First-principles data

Formula, Theory, Work of separation [J/m²], Closest atomic contact across the interface [Å], Interface dipole barrier [eV]
KNiF3(100) on a RuS2(100) substrate, r2SCAN+rVV10, 1.13, 2.31, 0.724